Calculated properties

Calculations on YbIF [P$\bar{6}$2m, #189] with r2SCAN+rVV10 yield a calculated E$_g$ (direct) of 0.18 eV and a calculated band gap in the presence of spin-orbit coupling of 0.00 eV.

Calculations on F2 S2 Tl2 U1 [No. 12] with HSE yield a calculated E$_g$ (direct) of 1.72 eV.

With r2SCAN+U, we obtain for orthorhombic CrVO$_4$ a calculated E$_g$ (direct) of 2.68 eV.

Calculations on c-Na$_3$PSe$_4$ with HSE yield a calculated E$_g$ (direct) of 2.08 eV and a calculated band gap in the presence of spin-orbit coupling of 2.02 eV.

Calculations on Sr$_2$CuO$_2$I [R$\bar{3}$m, #166] with HSE yield a calculated E$_g$ (direct) of 4.11 eV, a calculated band gap in the presence of spin-orbit coupling of 3.77 eV and a calculated minimum direct band gap with spin-orbit coupling of 3.99 eV.

Calculations on Na$_2$LiTiF$_6$ [P2$_1$/c, #14] with r2SCAN+U yield a calculated E$_g$ (direct) of 2.06 eV.

Calculations on C$_6$H$_4$N$_4$S [Pbcn, #60] with r2SCAN+rVV10 yield a calculated E$_g$ (direct) of 2.33 eV.

With r2SCAN+rVV10, we obtain for Ag$_4$(SO$_4$)Te [P2$_1$3, #198] a calculated E$_g$ (direct) of 1.43 eV.